Calculated properties

compound, symmetry, system, theory, remark, result
tetragonal YCu₄Ge₂ (211), P4₂/mnm, -, the study of adsorption in HSE06 (starting from r2SCAN's structures), -, HSE06-calculated hydrogen adsorption energy ΔE_H -0.395 eV; adsorption energy E_ads of CO calculated with the HSE06 hybrid functional -0.67 eV; ΔE_ads(H) − ΔE_ads(CO) (HSE06) 0.28 eV
Tl3Pb2NpS6, C2/m, -, r2SCAN+rVV10, -, Np 6d orbital occupancy per atom 2.5; Np 5f orbital occupancy per atom 3.9; Np 5f-band center vs. VBM (occupied states) -0.94 eV; S 3p orbital occupancy per atom 4.5; S 3p-band center vs. VBM (occupied states) -2.07 eV
monoclinic Hf₂TiTe₆, C2/m, -, rVV10, -, lowest optical-branch frequency at the BZ center (negative for an imaginary mode) 42.79 1/cm
La2Bi, I4/mmm, -, MACE-MPA-0 (machine-learned potential), -, formation energy from the elements -0.76 eV per atom
triclinic LiIn(IO₃)₄, P1̄, hole transport, r2SCAN+SOC, "The holes are so heavy that they may hop rather than move in bands, which the calculation assumes", maximum power factor per unit relaxation time (PF/τ) at 300 K 5.9 ×10¹⁰ W/(m K² s); maximum power factor per unit relaxation time (PF/τ) at 600 K 8.7 ×10¹⁰ W/(m K² s); maximum power factor per unit relaxation time (PF/τ) at 900 K 11 ×10¹⁰ W/(m K² s)
CsAcF4, P4/mmm, +2% uniaxial strain along [001], HSE06, -, computed Eg (direct) 8.149 eV
trigonal AlSiSe₃, P3̄1m, point defect P_Se, r2SCAN+rVV10 with HSE06 band edges, -, "spectral width of the emission at T = 300 K (e⁻ capture, initial q = 0) 0.42 eV"
AuSbTe, C2/c, "(010) surface, ending in AuSb over Te", r2SCAN+rVV10, -, "surface relaxation Δz of the outer Sb atoms (relative to the slab center, outward positive) -0.15 angstrom; surface relaxation Δz of the outer Au atoms (relative to the slab center, outward positive) -0.46 angstrom"
SrNbO3, R-3c, -, r2SCAN, -, "absorption cross section per particle volume (C_abs/V) for a small sphere immersed in water, 400 to 700 nm 11 μm²/μm³; absorption cross section per particle volume (C_abs/V) for a small sphere immersed in water, 700 to 1350 nm 51 μm²/μm³"
trigonal BaTbPuO₆, P3̄1c, -, r2SCAN, 4f levels left out, computed energy band gap 2.06 eV
monoclinic RhCuTe₄, P2/m, -, HSE06, -, lowest optical-branch frequency at the BZ center (negative for an imaginary mode) 60.41 1/cm
trigonal Sc₂C, P3̄m1, under biaxial strain of -0.75% in the (0001) plane, PBEsol, -, electronic DOS in a window of about ±0.2 eV centered on the Fermi energy 0.878 states/eV per atom; mean magnitude of the group velocity on the Fermi surface 2.143 10⁵ m/s; strain energy Es 1.788 meV/atom; avg. in-plane stress (+ = tension) -1.917 GPa